| formula | functional | remark | inverse interface capacitance with frozen ions [m²/F] | added equivalent oxide thickness with frozen ions [Å] |
|---|---|---|---|---|
| orthorhombic disilicon dinitride oxide (010) on top of phosphorene, which rearranged | r²SCAN+rVV10 | an idealized interface; this method failed its lab check | -0.8 | -0.3 |
| Cm ScAl3N4(010) on P-6m2 WN(0001), which rearranged | r²SCAN+rVV10 | an idealized interface; this method failed its lab check | -0.9 | -0.3 |